Computed values

[r2SCAN+rVV10] rhombohedral Sb2Te3 (R-3m): mean atoms-in-molecules (AIM) basin volume for Sb = 25.7 Å^3, mean atoms-in-molecules (AIM) basin volume for Te = 37.6 Å^3
[DFT (r2SCAN)] CaRh4Ge2 (P42/mnm, tetragonal): mean atoms-in-molecules (AIM) basin volume for Ca = 12.9 Å^3, mean atoms-in-molecules (AIM) basin volume for Rh = 17.4 Å^3, mean atoms-in-molecules (AIM) basin volume for Ge = 15.6 Å^3
[DFT (r2SCAN)] MgZr2 (Cmcm): mean atoms-in-molecules (AIM) basin volume for Mg = 9.4 Å^3, mean atoms-in-molecules (AIM) basin volume for Zr = 29.9 Å^3
[r2SCAN+rVV10] Ba3Sn2As4 (P21/c, monoclinic): mean atoms-in-molecules (AIM) basin volume for Ba = 29.2 Å^3, mean atoms-in-molecules (AIM) basin volume for Sn = 26.0 Å^3, mean atoms-in-molecules (AIM) basin volume for As = 38.9 Å^3
[r2SCAN+rVV10] CrSbS2 (Pc, monoclinic): mean atoms-in-molecules (AIM) basin volume for Cr = 9.3 Å^3, mean atoms-in-molecules (AIM) basin volume for Sb = 27.3 Å^3, mean atoms-in-molecules (AIM) basin volume for S = 22.0 Å^3
[r2SCAN+rVV10] Sr2RhN (P4/mmm, tetragonal): mean atoms-in-molecules (AIM) basin volume for Sr = 25.8 Å^3, mean atoms-in-molecules (AIM) basin volume for Rh = 37.8 Å^3, mean atoms-in-molecules (AIM) basin volume for N = 13.2 Å^3
[DFT (r2SCAN)] Y6Au2N (P21/c): mean atoms-in-molecules (AIM) basin volume for Y = 18.9 Å^3, mean atoms-in-molecules (AIM) basin volume for Au = 42.9 Å^3, mean atoms-in-molecules (AIM) basin volume for N = 16.3 Å^3
[r2SCAN+rVV10] C20H24N2O10 (P-1, triclinic): mean atoms-in-molecules (AIM) basin volume for C = 8.6 Å^3, mean atoms-in-molecules (AIM) basin volume for H = 4.0 Å^3, mean atoms-in-molecules (AIM) basin volume for O = 17.1 Å^3, mean atoms-in-molecules (AIM) basin volume for N = 10.4 Å^3